Computed values

compound  functional  remark  result
double-layer LuOBr  r2SCAN+rVV10  this method failed a lab check: normal stiffness  normal stiffness 39.7 GPa/nm
double-layer Al2Te5  r2SCAN+rVV10  -  normal stiffness 35.1 GPa/nm; shear stiffness 14.5 GPa/nm; gap between the layers' outermost nuclei 2.72 Å
double-layer GeBi2Se4  r2SCAN+rVV10  -  normal stiffness 36.9 GPa/nm; shear stiffness 9.79 GPa/nm; gap between the layers' outermost nuclei 2.83 Å
double-layer CoPtTe4  r2SCAN+rVV10  -  normal stiffness 89.4 GPa/nm; shear stiffness 26.4 GPa/nm; gap between the layers' outermost nuclei 2.751 Å